Computed values

Within r2SCAN with HSE06 band edges, O$_{i}$ in larnite (Ca$_{2}$O$_{4}$Si) (in the growth that favours it most) (remark: further charges may be stable) is found to have a defect formation energy of the 0 charge state for E$_{F}$ at the valence band edge of 2.71 eV, a defect formation energy of the -1 charge state for E$_{F}$ at the valence band edge of 5.56 eV and a defect formation energy of the -2 charge state for E$_{F}$ at the valence band edge of 8.63 eV.

Sn vacancy in Cu2HgSnTe4 (I-42m) (in the growth that favours it most) was studied in r2SCAN+rVV10 with HSE06 band edges (remark: further charges may be stable), where its defect formation energy of the -4 charge state for E$_{F}$ at the valence band edge equals 4.23 eV.

C on P's site in zinc-blende InP (F-43m) (in the growth that favours it most) was studied in r2SCAN+rVV10 with HSE06 band edges, where its defect formation energy of the 0 charge state for E$_{F}$ at the valence band edge equals 3.07 eV and its defect formation energy of the -1 charge state for E$_{F}$ at the valence band edge equals 3.12 eV.

H$_{i}$ in Al$_{2}$AsSb (I$\bar{4}$2d, No. 122) (in the growth that favours it most) was studied in r2SCAN+rVV10 with HSE06 band edges, where its defect formation energy of the +1 charge state for E$_{F}$ at the valence band edge equals 1.17 eV and its defect formation energy of the -1 charge state for E$_{F}$ at the valence band edge equals 2.50 eV.

H$_{i}$ in C$_{3}$N$_{6}$Y$_{2}$ (R$\bar{3}$c, No. 167) (in the growth that favours it most) was studied in r2SCAN with HSE06 band edges, where its defect formation energy of the +1 charge state for E$_{F}$ at the valence band edge equals -1.05 eV, its defect formation energy of the 0 charge state for E$_{F}$ at the valence band edge equals 2.46 eV and its defect formation energy of the -1 charge state for E$_{F}$ at the valence band edge equals 4.88 eV.

O vacancy in Pr2MoB2O9 (P-1) (site 2i at 0.36 0.06 0.38, in the growth that favours it most) was studied in r2SCAN with HSE06 band edges (remark: further charges may be stable), where its defect formation energy of the +2 charge state for E$_{F}$ at the valence band edge equals -2.54 eV, its defect formation energy of the +1 charge state for E$_{F}$ at the valence band edge equals -0.57 eV and its defect formation energy of the 0 charge state for E$_{F}$ at the valence band edge equals 2.77 eV.

O on Se's site in 1T-ZrSe2 (P-3m1) (in the growth that favours it most) was studied in r2SCAN+rVV10 with HSE06 band edges, where its defect formation energy of the 0 charge state for E$_{F}$ at the valence band edge equals 0.69 eV.

Within r2SCAN with HSE06 band edges, Na$_{i}$ in KNaS (Pnma, No. 62) (in the growth that favours it most) is found to have a defect formation energy of the +1 charge state for E$_{F}$ at the valence band edge of -1.45 eV and a defect formation energy of the 0 charge state for E$_{F}$ at the valence band edge of 2.10 eV.

V$_{Si}$ in CaO$_{5}$SiTi (C2/c, No. 15) (in the growth that favours it most) was studied in r2SCAN with HSE06 band edges (remark: further charges may be stable), where its defect formation energy of the +4 charge state for E$_{F}$ at the valence band edge equals -1.31 eV, its defect formation energy of the +3 charge state for E$_{F}$ at the valence band edge equals 0.44 eV, its defect formation energy of the +2 charge state for E$_{F}$ at the valence band edge equals 1.51 eV, its defect formation energy of the +1 charge state for E$_{F}$ at the valence band edge equals 3.34 eV, its defect formation energy of the 0 charge state for E$_{F}$ at the valence band edge equals 5.49 eV and its defect formation energy of the -1 charge state for E$_{F}$ at the valence band edge equals 7.61 eV.

Sb$_{Ba}$ in BaSb$_{2}$Se$_{4}$ (P2$_{1}$/c, No. 14) (site 4e at 0.34 0.7 0.9, in the growth that favours it most) was studied in r2SCAN+rVV10 with HSE06 band edges (remark: further charges may be stable), where its defect formation energy of the +1 charge state for E$_{F}$ at the valence band edge equals -0.23 eV.

Within r2SCAN with HSE06 band edges, Ce$_{Lu}$ in fergusonite LuNbO$_{4}$ (C2/c, No. 15) (in the growth that favours it most) (remark: further charges may be stable) is found to have a defect formation energy of the 0 charge state for E$_{F}$ at the valence band edge of 0.39 eV.

Within r2SCAN with HSE06 band edges, Fe$_{Zn}$ in N$_{3}$TaZn$_{2}$ (Cmc2$_{1}$, No. 36) (in equilibrium with the phases into which the crystal would decompose) is found to have a defect formation energy of the +2 charge state for E$_{F}$ at the valence band edge of -1.17 eV, a defect formation energy of the +1 charge state for E$_{F}$ at the valence band edge of -1.07 eV, a defect formation energy of the 0 charge state for E$_{F}$ at the valence band edge of 0.97 eV, a defect formation energy of the -1 charge state for E$_{F}$ at the valence band edge of 4.01 eV and a defect formation energy of the -2 charge state for E$_{F}$ at the valence band edge of 7.80 eV.

Within r2SCAN+rVV10 with HSE06 band edges, Ni$_{Zn}$ in CdSe$_{2}$Zn (P$\bar{4}$m2, No. 115) (in the growth that favours it most) is found to have a defect formation energy of the +1 charge state for E$_{F}$ at the valence band edge of 0.34 eV, a defect formation energy of the 0 charge state for E$_{F}$ at the valence band edge of 0.53 eV and a defect formation energy of the -1 charge state for E$_{F}$ at the valence band edge of 2.29 eV.

Si$_{Ga}$ in hexagonal GaInO$_{3}$ (in the growth that favours it most) was studied in r2SCAN with HSE06 band edges, where its defect formation energy of the +1 charge state for E$_{F}$ at the valence band edge equals -2.28 eV and its defect formation energy of the 0 charge state for E$_{F}$ at the valence band edge equals 0.97 eV.

Er$_{Tb}$ in xenotime O$_{4}$PTb (in the growth that favours it most) was studied in r2SCAN with HSE06 band edges (remark: further charges may be stable), where its defect formation energy of the 0 charge state for E$_{F}$ at the valence band edge equals 0.08 eV.

Within r2SCAN with HSE06 band edges, N$_{Se}$ in Cu$_{3}$GaIn$_{2}$Se$_{6}$ (C2, No. 5) (site 4c at 0.23 0.13 -0.0, in the growth that favours it most) is found to have a defect formation energy of the 0 charge state for E$_{F}$ at the valence band edge of 2.86 eV and a defect formation energy of the -1 charge state for E$_{F}$ at the valence band edge of 2.90 eV.